Formula; Space group; Method; Unit cell volume [Å³]; Number of formula units Z
Cs2TlF4; I4/mmm; r²SCAN; 327.7; 2